Calculated properties

monolayer MoSSe (S side down) on Hf(0001); r2SCAN+rVV10 with HSE06 band edges (remark: the sheet didn't stay whole; this method failed a lab check: a barrier's change between two contacts, against spectra); electron barrier 0.801 eV; hole barrier 1.15 eV
Ti$_3$Sb deposited on Si(100); r2SCAN with HSE06 band edges (remark: this method failed its lab check); electron barrier 0.29 eV; hole barrier 0.83 eV